{"formula": "MgCuAl", "sg": "#38", "xc": "r²SCAN", "resistivity times mean free path along worst axis [×10⁻¹⁶ Ω m²]": 20.1}
{"formula": "HfZr2NbO", "sg": "#123", "xc": "r²SCAN", "resistivity times mean free path along worst axis [×10⁻¹⁶ Ω m²]": 12.7}
{"formula": "Ba2Au6InAl", "sg": "C2/m", "xc": "r²SCAN", "resistivity times mean free path along worst axis [×10⁻¹⁶ Ω m²]": 31.3}
{"formula": "NbTe2", "sg": "#194", "xc": "r2SCAN+rVV10", "resistivity times mean free path along worst axis [×10⁻¹⁶ Ω m²]": 134}
{"formula": "MgIrGa5", "sg": "#123", "xc": "r²SCAN", "resistivity times mean free path along worst axis [×10⁻¹⁶ Ω m²]": 19.5}
{"formula": "W2Mo5", "sg": "#166", "xc": "r²SCAN", "resistivity times mean free path along worst axis [×10⁻¹⁶ Ω m²]": 7.88}
{"formula": "Fe2Pd9Zn", "sg": "#123", "xc": "r²SCAN", "resistivity times mean free path along worst axis [×10⁻¹⁶ Ω m²]": 13.9, "spin polarisation of current [%]": 41}
{"formula": "PtAl3", "sg": "#63", "xc": "r²SCAN", "resistivity times mean free path along worst axis [×10⁻¹⁶ Ω m²]": 19.7}
{"formula": "CsCdAmTe3", "sg": "#63", "xc": "r2SCAN+rVV10", "resistivity times mean free path along worst axis [×10⁻¹⁶ Ω m²]": 547, "spin polarisation of current [%]": 100}
{"formula": "Pd2Pt5P2", "sg": "#2", "xc": "r²SCAN", "resistivity times mean free path along worst axis [×10⁻¹⁶ Ω m²]": 15.9}
{"formula": "BaSrAuGeSi2", "sg": "Fmmm", "xc": "r²SCAN", "resistivity times mean free path along worst axis [×10⁻¹⁶ Ω m²]": 157}
{"formula": "Ti6CoNi2", "sg": "Amm2", "xc": "r²SCAN", "resistivity times mean free path along worst axis [×10⁻¹⁶ Ω m²]": 25.8}
{"formula": "Y6AlTe2", "sg": "#189", "xc": "r2SCAN+rVV10", "resistivity times mean free path along worst axis [×10⁻¹⁶ Ω m²]": 61.5, "spin polarisation of current [%]": 61}
{"formula": "Ba2Ti2O5", "sg": "#47", "xc": "r2SCAN+U", "resistivity times mean free path along worst axis [×10⁻¹⁶ Ω m²]": 115, "spin polarisation of current [%]": -12}
{"formula": "TiNbB4", "sg": "#191", "xc": "r²SCAN", "resistivity times mean free path along worst axis [×10⁻¹⁶ Ω m²]": 9.12}
{"formula": "Mn2Fe3Zn", "sg": "#123", "xc": "r²SCAN", "resistivity times mean free path along worst axis [×10⁻¹⁶ Ω m²]": 37.7, "spin polarisation of current [%]": 27}
{"formula": "CuGaRhS4", "sg": "#91", "xc": "r²SCAN", "resistivity times mean free path along worst axis [×10⁻¹⁶ Ω m²]": 35.4}
{"formula": "CaY2In3", "sg": "#123", "xc": "r²SCAN", "resistivity times mean free path along worst axis [×10⁻¹⁶ Ω m²]": 21.8}
{"formula": "PdV4S8", "sg": "#194", "xc": "r²SCAN", "resistivity times mean free path along worst axis [×10⁻¹⁶ Ω m²]": 53.4}
{"formula": "Ba3Sr2Ir", "sg": "#15", "xc": "r2SCAN+rVV10", "resistivity times mean free path along worst axis [×10⁻¹⁶ Ω m²]": 56.6, "spin polarisation of current [%]": -10}
{"formula": "Ta4ZnGeC2", "sg": "#187", "xc": "r²SCAN", "resistivity times mean free path along worst axis [×10⁻¹⁶ Ω m²]": 23.0}
{"formula": "CaPdZn2", "sg": "#63", "xc": "r²SCAN", "resistivity times mean free path along worst axis [×10⁻¹⁶ Ω m²]": 20.4}
{"formula": "Ni8Al2Si", "sg": "#12", "xc": "r²SCAN", "resistivity times mean free path along worst axis [×10⁻¹⁶ Ω m²]": 11.2}
{"formula": "TaV4B6", "sg": "#65", "xc": "r²SCAN", "resistivity times mean free path along worst axis [×10⁻¹⁶ Ω m²]": 15.8}
{"formula": "Mn3CoRh2As3", "sg": "#38", "xc": "r²SCAN", "resistivity times mean free path along worst axis [×10⁻¹⁶ Ω m²]": 28.8, "spin polarisation of current [%]": 25}
{"formula": "YAgUS4", "sg": "#74", "xc": "r2SCAN+rVV10", "resistivity times mean free path along worst axis [×10⁻¹⁶ Ω m²]": 688, "spin polarisation of current [%]": 100}
{"formula": "Ag2AuSn", "sg": "#119", "xc": "r²SCAN", "resistivity times mean free path along worst axis [×10⁻¹⁶ Ω m²]": 18.0}
{"formula": "Ca2Au2Ge", "sg": "C2/c", "xc": "r²SCAN", "resistivity times mean free path along worst axis [×10⁻¹⁶ Ω m²]": 45.6}
{"formula": "AgAu2GeTe4", "sg": "I-42m", "xc": "r2SCAN+rVV10", "resistivity times mean free path along worst axis [×10⁻¹⁶ Ω m²]": 30.8}
{"formula": "Y5AgAu2", "sg": "#140", "xc": "r²SCAN", "resistivity times mean free path along worst axis [×10⁻¹⁶ Ω m²]": 27.5, "spin polarisation of current [%]": -6}
{"formula": "Bi2Sn3Te6", "sg": "#160", "xc": "r2SCAN+rVV10", "resistivity times mean free path along worst axis [×10⁻¹⁶ Ω m²]": 493}
{"formula": "Ba2Pt3AuBi4", "sg": "#115", "xc": "r2SCAN+rVV10", "resistivity times mean free path along worst axis [×10⁻¹⁶ Ω m²]": 42.6}